First-principles data

We ran DFT (r2SCAN) on N3RuSr (space group P2/m, no. 10) (T = 300 K) (remark: metallic, and in good metals electrons carry most of the heat; the lattice part leaves out scattering by electrons, so may be too high) and found that its a-axis lattice thermal conductivity of a single 100 nm grain is 3.2 W/m-K, its lattice thermal conductivity along the b axis within a single 100 nm grain is 1.7 W/m-K and its κ_L ∥ c (within one 100 nm grain) is 2.9 W/m-K.

We ran DFT (r2SCAN) on magnesium nickel hydride (Mg2NiH4) (space group C2/c, no. 15) and found that its C11 is 98.2 GPa, its C12 is 29.0 GPa, its C13 is 26.6 GPa, its C22 is 126 GPa, its C23 is 35.3 GPa and its C33 is 119 GPa.